First-principles data

| Crystal | Symmetry | System | Method | Remark | Result | observed |
|---|---|---|---|---|---|---|
| MoSeTe | Cm | -0.5% biaxial strain in the (100) plane | LDA | - | computed direct band gap 0.892 eV | - |
| Ti(HAsO4)2·H2O | P21/c | - | r2SCAN+rVV10 | - | me* 3.70 m₀ | - |
| triclinic C14H13BrHgI2N4 | P-1 | - | r2SCAN+rVV10 | - | E_hull 257 meV per atom; cohesive energy 4.68 eV/atom; ρ_calc 2.86 g/cm^3; ΔEf with SOC -0.033 eV/atom | - |
| tetragonal LaCoSiN | P4/nmm | - | r²SCAN | - | stiffness coefficient c11 251 GPa; stiffness coefficient c12 108 GPa; stiffness coefficient c13 99.6 GPa; stiffness coefficient c33 300 GPa; stiffness coefficient c44 84.7 GPa; stiffness coefficient c66 102 GPa | - |
| O in place of C at the interface of Mo(110) on 4H-SiC(0001) | - | 1.22×10¹⁴ per cm² | r²SCAN | an idealized interface; this method failed its lab check on Si and Ge | energy cost of moving the impurity from the main interface site to an C site deep inside the 4H polytype of SiC 3.65 eV; ΔE(X_C, layer 6 of 4H-SiC), referenced to the main interface site 3.07 eV; relative energy of the dopant substituting for C in the fourth 4H-SiC atomic layer, referenced to the main interface site 1.93 eV; layer-resolved impurity site energy, carbon site, atomic layer 2 of SiC (4H polytype), vs. main interface site 0.00 eV | - |
| monoclinic MnTe2S6 | C2/m | - | r2SCAN+rVV10 shifted to the HSE06 gap | - | computed offset of the absorption onset above the band gap 0.32 eV; direct absorption edge (α = 10 μm⁻¹) 1.22 eV; absorption coefficient at 589 nm from direct transitions 30 per μm; ideal solar cell efficiency η (thickness L = 0.5 μm, direct absorption) 2.6 % | - |
| Sr2PdIn6 | P-3m1 | - | r²SCAN | - | ε2 at 3 eV excluding the intraband (Drude) term 10; ε2 at 5 eV excluding the intraband (Drude) term 4.3 | - |
| monoclinic Ti8GeSb2 | C2/m | - | r²SCAN | - | Ti-3d N(EF) per eV per Ti atom 0.78; Ge-4s N(EF) per eV per Ge atom 0.008; Ge-4p N(EF) per eV per Ge atom 0.070; Sb-5s N(EF) per eV per Sb atom 0.009; Sb-5p N(EF) per eV per Sb atom 0.072 | - |
| rhombohedral LiBiSe2 | R-3m | - | r²SCAN | - | electron effective mass in the ab plane 0.17 m₀; electron effective mass along [001] 1.1 m₀ | - |
| hexagonal EuCu2Ga3 | P6/mmm | - | r²SCAN | - | enthalpy of formation -0.39 eV/atom | - |
| MoPt3Si5 | P3m1 | - | PET-OMat-S (machine-learned potential) | - | enthalpy of formation -0.33 eV/atom | - |
| tetragonal AcC2 | I4/mmm | - | r²SCAN | - | computed band gap 0.00 eV | - |
| rhombohedral GaS (gallium monosulfide) | R-3m | - | r2SCAN+rVV10 and r2SCAN | - | electron–LO-phonon coupling constant αe 0.645; e⁻ polaron binding energy 28 meV; e⁻ polaron eff. mass 0.60 m₀; hole Fröhlich coupling constant 0.766; binding energy of the hole polaron 34 meV; m_pol (holes) 0.61 m₀ | - |
| orthorhombic MgInTiS4 | Imma | - | r²SCAN | - | E_hull 55 meV per atom; cohesive energy 4.24 eV/atom; ρ_calc 3.51 g/cm^3 | - |
| BaGaAlTe4 | P4/nbm | Te vacancy, in the growth that favours it most | r2SCAN+rVV10 with HSE06 band edges | further charges may be stable | formation energy (EF = Eg/2) 1.91 eV | - |
| trigonal ZnGeSe2 | P3m1 | - | r2SCAN+rVV10 and r2SCAN | signs depend on the cell's orientation | piezoelectric tensor component e15 0.21 C m⁻²; piezoelectric tensor component e22 0.41 C m⁻²; piezoelectric tensor component e31 0.24 C m⁻²; piezoelectric tensor component e33 1.12 C m⁻² | - |
| triclinic Cs4GeO4 | P-1 | - | r²SCAN | - | Cs 5p PDOS per atom integrated over occupied states 5.9; mean energy of the filled cesium 5p states measured from the valence band edge -7.77 eV; Ge 4s PDOS per atom integrated over occupied states 0.6; mean energy of the filled germanium 4s states measured from the valence band edge -5.38 eV; Ge 4p PDOS per atom integrated over occupied states 1.0; mean energy of the filled germanium 4p states measured from the valence band edge -2.59 eV | - |
| tetragonal EuBi2O4Cl | P4/mmm | - | r²SCAN | - | magnitude of ms(Eu) with SOC 5.97 Bohr magnetons | - |
| Au2O3(100) (Fdd2) deposited on YOF(0001) (R-3m) | - | - | r2SCAN+rVV10 with HSE06 band edges | - | valence band offset Ev(film) − Ev(substrate) 0.09 eV; conduction band offset Ec(film) − Ec(substrate) -4.07 eV | - |
| tetragonal Zr2Ni2Ge | P4/mbm | - | r²SCAN | - | Ge 4p PDOS per atom integrated over occupied states 3.1; Ge 4p-band center vs. EF (occupied states) -3.44 eV | - |
| Sc2In4O9 | P-3c1 | - | r²SCAN | - | static dielectric constant κ 14.2 | - |
| amorphous Al79P21 oxide | - | - | r2SCAN+rVV10 | a learned potential made the glass | volumetric mass density 2.848 g/cm^3; Young's modulus 109.177 GPa; avg. CN of cations 4.368; mean nearest-neighbour bond distance 1.747 Å; E_form -3.018 eV/atom | - |
| orthorhombic La2Ru3Ge5 | Ibam | p-type conduction | r2SCAN + spin-orbit coupling | The undoped crystal's own electrons and holes change the coefficient by 10 μV/K or more up to 10²¹ per cm³ at 300 K, up to 10²¹ at 600 K and up to 10²¹ at 900 K, and the second set's often at heavier doping and lower temperature too. Those values hang on the overlap, and on giving electrons and holes the same relaxation time. HSE06 gives these bands no gap | thermopower S with 1e+18 carriers/cm³ at 600 K 5 uV/K; thermopower S with 1e+19 carriers/cm³ at 600 K 5 uV/K; thermopower S with 1e+20 carriers/cm³ at 600 K 9 uV/K; thermopower S with 1e+21 carriers/cm³ at 600 K 23 uV/K | - |
| tetragonal NbIr | P4/mmm | uniaxial [001] strain of +1% | PBEsol | - | computed band gap 0.00 eV | unstrained NbIr (phase not stated): band gap 0 eV (a metal, no gap) |